Calculated properties

r²SCAN + spin-orbit coupling run on costibite (CoSbS), valence-band holes (remark: The undoped crystal's own electrons and holes change the coefficient by 10 μV/K or more up to 10²⁰ per cm³ at 300 K, up to 10²⁰ at 600 K and up to 10²⁰ at 900 K, and the second set's often at heavier doping and lower temperature too. Those values, of which some even have their sign reversed, hang on the overlap, and on giving electrons and holes the same relaxation time. r2SCAN can close a real gap. HSE06 gives these bands a gap of 0.58 eV) finished: Seebeck coefficient S at T = 600 K and doping concentration 1e+18 cm⁻³ = 9 uV/K, Seebeck coefficient S at T = 600 K and doping concentration 1e+19 cm⁻³ = 15 uV/K, Seebeck coefficient S at T = 600 K and doping concentration 1e+20 cm⁻³ = 64 uV/K, Seebeck coefficient S at T = 600 K and doping concentration 1e+21 cm⁻³ = 56 uV/K
HSE run on ZnGaON in Pca21, Mg on Ga's site (remark: further charges may be stable) finished: charge-state transition level (0/1-) referenced to the VBM = 0.65 eV, charge-state transition level (0/1-) under the CBM = 2.02 eV
r²SCAN+rVV10 run on silver aluminum tin telluride (AgAlSnTe4) in #82 finished: silver phonon band centre = 79 1/cm, aluminum phonon band centre = 274 1/cm, tin phonon band centre = 131 1/cm, tellurium phonon band centre = 101 1/cm
r²SCAN run on intermetallic Ba3Mg4Zn4 in #71 finished: density = 4.10 g/cm3
r²SCAN run on Ca2MoN3 in P-1 finished: rms displacement u_rms of Ca along [100] at T = 298 K = 0.099 Å, RMS atomic displacement (Ca, b axis, 298 K) = 0.084 Å, 298 K rms displacement ⟨u_c²⟩^(1/2) of calcium atoms = 0.089 Å, rms displacement u_rms of Mo along [100] at T = 298 K = 0.072 Å, RMS atomic displacement (Mo, b axis, 298 K) = 0.064 Å, 298 K rms displacement ⟨u_c²⟩^(1/2) of molybdenum atoms = 0.068 Å
r²SCAN run on Y2VRu3 in P63/mmc finished: first-neighbor distance r(V–Ru) = 2.51 Å, first-neighbor distance r(Y–Ru) = 2.87 Å
HSE06 + spin-orbit coupling run on potassium zinc phosphide (K4ZnP2) in #166, valence-band holes finished: Seebeck coefficient S at T = 600 K and doping concentration 1e+18 cm⁻³ = 803 uV/K, Seebeck coefficient S at T = 600 K and doping concentration 1e+19 cm⁻³ = 605 uV/K, Seebeck coefficient S at T = 600 K and doping concentration 1e+20 cm⁻³ = 406 uV/K, Seebeck coefficient S at T = 600 K and doping concentration 1e+21 cm⁻³ = 206 uV/K
r²SCAN+U+rVV10 run on magnesium chromium fluoride (MgCr2F12) in #2 finished: exfoliation energy (E_exf) = 16.5 meV/Å², exfoliation energy per atom = 24 meV atom⁻¹, ionization potential (IP) of the isolated layer = 9.39 eV, depth of the monolayer conduction band minimum below the vacuum level = 8.46 eV
r²SCAN run on CuOF in C2/m, on the lattice of AgOF finished: magnetic moment = 0.33 μB/atom
PBE0 run on beta-Si3N4, O_N-Hf_Si (remark: the host may rearrange around Hf_Si–O_N(-1); the host may rearrange around O_N(-1)) finished: pairing energy for (Hf_Si–O_N)′ from Hf_Si^× + O_N′ (isolated defects minus complex) = 1.01 eV
PET-MAD-S 1.6 (machine-learned potential) run on ordered Ga0.5Al0.5Sb in #160, under biaxial strain of -1.2% in the (0001) plane finished: mean atomic volume = 28.7 A^3/atom
r²SCAN run on intermetallic Zr5AuIn4 in #123 finished: ΔH_f = -0.46 eV/atom